- bobierrite (Mg3(PO4)2·8H2O): r²SCAN+rVV10 average Bader volume of Mg 4.6 Å^3, average Bader volume of H 1.7 Å^3, average Bader volume of P 2.7 Å^3, average Bader volume of O 15.7 Å^3
- Rh5Sc6 in Immm: r²SCAN imaginary dielectric function ε2 (interband only) at 0.5 eV 79, imaginary dielectric function ε2 (interband only) at 0.75 eV 59, imaginary dielectric function ε2 (interband only) at 1 eV 43, imaginary dielectric function ε2 (interband only) at 1.25 eV 32, imaginary dielectric function ε2 (interband only) at 1.5 eV 20, imaginary dielectric function ε2 (interband only) at 2 eV 9.9